First-principles data

1. MnNiCuIn (F-43m): r²SCAN ratio of absorption cross-section to particle volume for a small sphere suspended in water at wavelengths of 400 to 700 nm 23 μm²/μm³, ratio of absorption cross-section to particle volume for a small sphere suspended in water at wavelengths of 700 to 1350 nm 6.4 μm²/μm³
2. Sr2MgCu2Zn (Ibam): r²SCAN ratio of absorption cross-section to particle volume for a small sphere suspended in water at wavelengths of 400 to 700 nm 33 μm²/μm³, ratio of absorption cross-section to particle volume for a small sphere suspended in water at wavelengths of 700 to 1350 nm 4.4 μm²/μm³
3. Ta10SeS3 (P4mm): r2SCAN+rVV10 ratio of absorption cross-section to particle volume for a small sphere suspended in water at wavelengths of 400 to 700 nm 15 μm²/μm³, ratio of absorption cross-section to particle volume for a small sphere suspended in water at wavelengths of 700 to 1350 nm 5.1 μm²/μm³
4. Ni5ZnSe (P4/mmm): r²SCAN ratio of absorption cross-section to particle volume for a small sphere suspended in water at wavelengths of 400 to 700 nm 19 μm²/μm³, ratio of absorption cross-section to particle volume for a small sphere suspended in water at wavelengths of 700 to 1350 nm 3.0 μm²/μm³
5. Mg2Rh5AuB2 (P4/mbm): r²SCAN ratio of absorption cross-section to particle volume for a small sphere suspended in water at wavelengths of 400 to 700 nm 17 μm²/μm³, ratio of absorption cross-section to particle volume for a small sphere suspended in water at wavelengths of 700 to 1350 nm 4.6 μm²/μm³
6. VPN3 (Amm2): r²SCAN ratio of absorption cross-section to particle volume for a small sphere suspended in water at wavelengths of 400 to 700 nm 12 μm²/μm³, ratio of absorption cross-section to particle volume for a small sphere suspended in water at wavelengths of 700 to 1350 nm 2.9 μm²/μm³
7. YScNi2Al (Imm2): r²SCAN ratio of absorption cross-section to particle volume for a small sphere suspended in water at wavelengths of 400 to 700 nm 18 μm²/μm³, ratio of absorption cross-section to particle volume for a small sphere suspended in water at wavelengths of 700 to 1350 nm 6.0 μm²/μm³
8. Ta5Ge3C (P63/mcm): r²SCAN ratio of absorption cross-section to particle volume for a small sphere suspended in water at wavelengths of 400 to 700 nm 12 μm²/μm³, ratio of absorption cross-section to particle volume for a small sphere suspended in water at wavelengths of 700 to 1350 nm 4.2 μm²/μm³
9. MgTa2Pd9 (P4/mmm): r²SCAN ratio of absorption cross-section to particle volume for a small sphere suspended in water at wavelengths of 400 to 700 nm 8.5 μm²/μm³, ratio of absorption cross-section to particle volume for a small sphere suspended in water at wavelengths of 700 to 1350 nm 2.0 μm²/μm³
10. Sc2Zn7 (Cmcm): r²SCAN ratio of absorption cross-section to particle volume for a small sphere suspended in water at wavelengths of 400 to 700 nm 14 μm²/μm³, ratio of absorption cross-section to particle volume for a small sphere suspended in water at wavelengths of 700 to 1350 nm 3.7 μm²/μm³
11. Y6SnSe5 (C2/m): r2SCAN+rVV10 ratio of absorption cross-section to particle volume for a small sphere suspended in water at wavelengths of 400 to 700 nm 20 μm²/μm³, ratio of absorption cross-section to particle volume for a small sphere suspended in water at wavelengths of 700 to 1350 nm 21 μm²/μm³
12. LaNiRhZn (R3m): r²SCAN ratio of absorption cross-section to particle volume for a small sphere suspended in water at wavelengths of 400 to 700 nm 16 μm²/μm³, ratio of absorption cross-section to particle volume for a small sphere suspended in water at wavelengths of 700 to 1350 nm 5.5 μm²/μm³
13. YMgIn (P-62m): r²SCAN ratio of absorption cross-section to particle volume for a small sphere suspended in water at wavelengths of 400 to 700 nm 16 μm²/μm³, ratio of absorption cross-section to particle volume for a small sphere suspended in water at wavelengths of 700 to 1350 nm 3.5 μm²/μm³
14. RhIn3 (Cmcm): r²SCAN ratio of absorption cross-section to particle volume for a small sphere suspended in water at wavelengths of 400 to 700 nm 12 μm²/μm³, ratio of absorption cross-section to particle volume for a small sphere suspended in water at wavelengths of 700 to 1350 nm 4.6 μm²/μm³
15. Pd3CuSb (P21/m): r²SCAN ratio of absorption cross-section to particle volume for a small sphere suspended in water at wavelengths of 400 to 700 nm 21 μm²/μm³, ratio of absorption cross-section to particle volume for a small sphere suspended in water at wavelengths of 700 to 1350 nm 5.2 μm²/μm³
16. HfPt (Pnma): r²SCAN ratio of absorption cross-section to particle volume for a small sphere suspended in water at wavelengths of 400 to 700 nm 14 μm²/μm³, ratio of absorption cross-section to particle volume for a small sphere suspended in water at wavelengths of 700 to 1350 nm 5.9 μm²/μm³
17. ZnGa3Al12 (P4/mmm): r²SCAN ratio of absorption cross-section to particle volume for a small sphere suspended in water at wavelengths of 400 to 700 nm 2.4 μm²/μm³, ratio of absorption cross-section to particle volume for a small sphere suspended in water at wavelengths of 700 to 1350 nm 1.0 μm²/μm³
18. Pt8Zn2Ga (C2/m): r²SCAN ratio of absorption cross-section to particle volume for a small sphere suspended in water at wavelengths of 400 to 700 nm 14 μm²/μm³, ratio of absorption cross-section to particle volume for a small sphere suspended in water at wavelengths of 700 to 1350 nm 3.6 μm²/μm³
19. parkerite-type Ni3Bi2S2: r²SCAN ratio of absorption cross-section to particle volume for a small sphere suspended in water at wavelengths of 400 to 700 nm 16 μm²/μm³, ratio of absorption cross-section to particle volume for a small sphere suspended in water at wavelengths of 700 to 1350 nm 5.4 μm²/μm³
20. Mg2CuAu9 (P4/mmm): r²SCAN ratio of absorption cross-section to particle volume for a small sphere suspended in water at wavelengths of 400 to 700 nm 26 μm²/μm³, ratio of absorption cross-section to particle volume for a small sphere suspended in water at wavelengths of 700 to 1350 nm 1.3 μm²/μm³
21. SrYAu2Ge2 (P-3m1): r²SCAN ratio of absorption cross-section to particle volume for a small sphere suspended in water at wavelengths of 400 to 700 nm 26 μm²/μm³, ratio of absorption cross-section to particle volume for a small sphere suspended in water at wavelengths of 700 to 1350 nm 4.9 μm²/μm³
22. Pd8GeSb2 (C2/m): r²SCAN ratio of absorption cross-section to particle volume for a small sphere suspended in water at wavelengths of 400 to 700 nm 21 μm²/μm³, ratio of absorption cross-section to particle volume for a small sphere suspended in water at wavelengths of 700 to 1350 nm 5.4 μm²/μm³
23. Y4ZrAl5 (P4/mmm): r²SCAN ratio of absorption cross-section to particle volume for a small sphere suspended in water at wavelengths of 400 to 700 nm 13 μm²/μm³, ratio of absorption cross-section to particle volume for a small sphere suspended in water at wavelengths of 700 to 1350 nm 3.3 μm²/μm³
24. AgAuAl (Cmcm): r²SCAN ratio of absorption cross-section to particle volume for a small sphere suspended in water at wavelengths of 400 to 700 nm 14 μm²/μm³, ratio of absorption cross-section to particle volume for a small sphere suspended in water at wavelengths of 700 to 1350 nm 3.8 μm²/μm³